| Compound | Space group | Case | Functional | Remark | Result |
|---|---|---|---|---|---|
| RaNi₂F₆ | P3̄1m | - | HSE06 hybrid DFT | - | theoretical E_g 6.23 eV |
| Ag2ZnI4 | Pmn21 | - | r2SCAN+rVV10 | - | ΔE_f -0.43 eV atom⁻¹ |
| Ca2Rh5B2Sb | P4/mbm | - | r2SCAN meta-GGA | - | average Bader volume of Ca 11.4 Å3; average Bader volume of Rh 17.5 Å3; average Bader volume of B 8.0 Å3; average Bader volume of Sb 19.2 Å3 |
| Y₂Ni₂Sn | P4/mbm | - | r2SCAN meta-GGA | - | bulk resistivity times mean free path along the axis where the product is largest 23.6 ×10⁻¹⁶ Ω m² |
| CrVMo₂O₆ | R3 | - | r2SCAN+U | - | rigidity modulus 83.6 GPa; E 221 GPa; Poisson ratio 0.32; mass per unit volume 5.92 g/cm³; B 209 GPa; universal anisotropic index 0.35 |
| Ba₂EuPoO₆ | C2/m | - | r2SCAN meta-GGA | - | absolute local spin moment on Eu including SOC 6.02 μ_B |
| Ti₂Pt₂InSb | I4̄2d | - | HSE06 hybrid DFT | - | ΔE_f -0.94 eV atom⁻¹ |
| Mg₃Ru₂PtSn₃ | P6̄2m | - | r2SCAN meta-GGA | - | average Bader volume of Mg 5.6 Å3; average Bader volume of Ru 23.2 Å3; average Bader volume of Pt 29.0 Å3; average Bader volume of Sn 22.4 Å3 |
| Li2CoF4 | Imma | - | r2SCAN+U | - | average volume per atom 10.4 Å³ per atom |
| TaNb₂Pt₃ | Pmma | - | r2SCAN meta-GGA | - | average Bader volume of Ta 13.2 Å3; average Bader volume of Nb 13.2 Å3; average Bader volume of Pt 19.1 Å3 |
| HgCdSe2 | Cm | - | PET-OMat-S+D3(BJ) (machine-learned potential) | - | wavenumber of the lowest-lying optical phonon at the Brillouin zone centre (negative if imaginary) 18.10 cm^-1 |
| Sr₃Ru₄O₁₂ | I4/mmm | - | r2SCAN meta-GGA | - | average Bader volume of Sr 14.9 Å3; average Bader volume of Ru 10.2 Å3; average Bader volume of O 12.3 Å3 |
| Co₂NiGa₃ | P3̄m1 | - | r2SCAN meta-GGA | - | ΔE_f -0.25 eV atom⁻¹ |
| (101) Zr₃Sb surface | I4̄ | - | r2SCAN meta-GGA | - | surface energy per unit area 1.60 J/m^2 |
| K₂Ag₂GeSe₄ | Fddd | - | r2SCAN+rVV10 | - | m_h* along c 0.49 m_0; hole effective mass along [010] 1.4 m_0; m_h* (∥ a) 2.7 m_0 |
| Sr₄RhTaO₈ | Cmmm | O-site vacancy (VO), site multiplicity 4, Wyckoff letter i, coordinates 0, 0.16, 0 | r2SCAN with HSE06 band edges | further charges may be stable | charge-state transition level (2+/+) referenced to the VBM 0.69 eV; charge-state transition level (2+/+) under the CBM 2.81 eV; charge-state transition level (+/0) referenced to the VBM 1.45 eV; charge-state transition level (+/0) under the CBM 2.04 eV |